Task: estimate the r2SCAN result for Nb2Fe5SiB2 (space group P4/mbm).
Answer: average Bader volume per Nb atom 11.9 Å^3, average Bader volume per Fe atom 10.7 Å^3, average Bader volume per Si atom 11.8 Å^3 and average Bader volume per B atom 7.9 Å^3

Task: estimate the r2SCAN result for Mg7Au2Ga (space group P3m1).
Answer: average Bader volume per Mg atom 7.8 Å^3, average Bader volume per Au atom 52.3 Å^3 and average Bader volume per Ga atom 48.7 Å^3